r2SCAN+U predicts that Li2MnGeCl6 [R3] has a volume per atom of 21.4 Å³/atom.